{"formula": "Na5Np3O12", "sg": "P-62m", "xc": "r2SCAN+U", "Np-6d N(E_F) per eV per Np atom": 0.002, "Np-5f N(E_F) per eV per Np atom": 2.21, "O-2p N(E_F) per eV per O atom": 0.037}
{"formula": "RhTe5", "sg": "#65", "xc": "r2SCAN+rVV10", "Rh-4d N(E_F) per eV per Rh atom": 0.40, "Te-5s N(E_F) per eV per Te atom": 0.025, "Te-5p N(E_F) per eV per Te atom": 0.32}
{"formula": "BaSrAu2Bi2", "sg": "P-3m1", "xc": "r2SCAN+rVV10", "Ba-5d N(E_F) per eV per Ba atom": 0.025, "Sr-4d N(E_F) per eV per Sr atom": 0.020, "Au-5d N(E_F) per eV per Au atom": 0.012, "Bi-6s N(E_F) per eV per Bi atom": 0.005, "Bi-6p N(E_F) per eV per Bi atom": 0.050}
{"formula": "Pd4Pt4In", "sg": "#139", "xc": "r2SCAN meta-GGA", "Pd-4d N(E_F) per eV per Pd atom": 0.88, "Pt-5d N(E_F) per eV per Pt atom": 1.18, "In-5s N(E_F) per eV per In atom": 0.078, "In-5p N(E_F) per eV per In atom": 0.15}
{"formula": "Cr4Mn3", "sg": "#139", "xc": "r2SCAN meta-GGA", "Cr-3d N(E_F) per eV per Cr atom": 0.30, "Mn-3d N(E_F) per eV per Mn atom": 0.31}
{"formula": "Ba2SnGe", "sg": "Amm2", "xc": "r2SCAN meta-GGA", "Ba-5d N(E_F) per eV per Ba atom": 0.29, "Sn-5s N(E_F) per eV per Sn atom": 0.021, "Sn-5p N(E_F) per eV per Sn atom": 0.11, "Ge-4s N(E_F) per eV per Ge atom": 0.022, "Ge-4p N(E_F) per eV per Ge atom": 0.14}
{"formula": "Ca2YZn4Ge4", "sg": "#71", "xc": "r2SCAN meta-GGA", "Ca-3d N(E_F) per eV per Ca atom": 0.35, "Y-4d N(E_F) per eV per Y atom": 0.92, "Zn-3d N(E_F) per eV per Zn atom": 0.013, "Ge-4s N(E_F) per eV per Ge atom": 0.015, "Ge-4p N(E_F) per eV per Ge atom": 0.23}
{"formula": "BaCuIn2Sn", "sg": "I4mm", "xc": "r2SCAN meta-GGA", "Ba-5d N(E_F) per eV per Ba atom": 0.34, "Cu-3d N(E_F) per eV per Cu atom": 0.091, "In-5s N(E_F) per eV per In atom": 0.092, "In-5p N(E_F) per eV per In atom": 0.29, "Sn-5s N(E_F) per eV per Sn atom": 0.012, "Sn-5p N(E_F) per eV per Sn atom": 0.42}